We ran r2SCAN on intermetallic Cu₆AuSn (P6̄m2) and found that its unit-cell volume is 107.8 Å³ and its number of atoms in the cell is 8.
We ran SevenNet-0 (machine-learned potential) on monoclinic hafnium(IV) oxide and found that its unit-cell volume (Z = 4) is 139.6 Å³ and its volume per atom is 11.63 Å³.
When Al₃In₃SbAs₅ (Cm) is calculated with MACE-MPA-0 (machine-learned potential), the unit-cell volume is 666.0 Å³ and the number of atoms in the cell is 24.
We ran HSE06 on tetragonal zinc(II) fluoride and found that its unit-cell volume is 70.62 Å³, its number of formula units Z is 2 and its volume per atom is 11.77 Å³.
When 2H-stannic sulfide (P3̄m1) is calculated with LDA, the unit-cell volume (3 atoms) is 64.97 Å³.
When Bi₅As₃Te₆ (Pm) is calculated with PET-OMat-S+D3(BJ) (machine-learned potential), the unit-cell volume (Z = 1) is 427.4 Å³.
We ran PBEsol on In₅GaAlAsSb₆ (Cm) and found that its unit-cell volume is 891.6 Å³, its number of atoms in the cell is 28 and its volume per atom is 31.84 Å³.
When Mg₅Be₂Se₃Te₄ (R3m) is calculated with HSE06, the unit-cell volume (hexagonal axes, Z = 3) is 1140 Å³ and the volume per atom is 27.14 Å³.